DFT results

Task: estimate the HISS result for Hf3ZrMn2GaSb2 (space group Amm2) (remark: not the ground state; doubtful: it relaxed to a cell whose proportions differ from the given one's by over 8%).
Answer: cell volume V 387.1 Å³, number of atoms in the cell 18 and volume per atom 21.51 Å³

Q: What does GFN1-xTB (tight binding) give for In4GaAlN6 (space group Cm)?
A: The volume of the unit cell is 373.2 Å³ and the number of formula units Z is 2.

Task: estimate the PBE result for NaSbN2 (space group R-3m).
Answer: unit cell volume (hexagonal axes) 154.4 Å³ and number of formula units Z 3

Task: estimate the r2SCAN result for Pd6CuAl2 (space group Fmmm).
Answer: volume of the unit cell (Z = 4) 507.9 Å³